Task: estimate the r²SCAN result for Sc3MgZn in Cmcm.
Answer: principal component of the electric field gradient at the magnesium site -0.40 ×10²¹ V/m², asymmetry parameter η of the Mg EFG tensor 0.05, Mg quadrupolar coupling magnitude 1.95 MHz, highest nuclear quadrupole resonance frequency of magnesium 0.583 MHz, principal component of the electric field gradient at the zinc site 0.33 ×10²¹ V/m² and asymmetry parameter η of the Zn EFG tensor 0.20